Calculated properties

Compound	Space group	Method	Remark	Result
Al$_{3}$B$_{5}$As$_{8}$	Pm	PBE+D3(BJ)	-	conventional cell volume (16 atoms) 259.0 Å³
WCaRa$_{2}$O$_{6}$	Fm$\bar{3}$m	r²SCAN	-	unit cell volume (Z = 4) 614.8 Å³; volume per atom 15.37 Å³
ZnCd$_{2}$CaO$_{4}$	Imma	HSE	-	conventional cell volume (32 atoms) 396.9 Å³; volume per atom 12.40 Å³
Cu4CdHgBr8	Amm2	HSE	-	cell volume V 800.5 Å³; number of formula units Z 2; volume per atom 28.59 Å³
TaWMo2S8	P3m1	GFN1-xTB (tight binding)	doubtful: it relaxed to a cell whose proportions differ from the given one's by over 8%	conventional cell volume 208.1 Å³; number of formula units Z 1; volume per atom 17.35 Å³
LaSeBr	P$\bar{6}$2m	GGA-PBE	-	cell volume V (Z = 3) 248.4 Å³; volume per atom 27.60 Å³
Si	-	GGA-PBEsol	-	unit cell volume 160.6 Å³; number of atoms in the cell 8
Rh$_{3}$Al$_{2}$Be	P$\bar{3}$m1	GGA-PBEsol	-	unit-cell volume (Z = 1) 73.75 Å³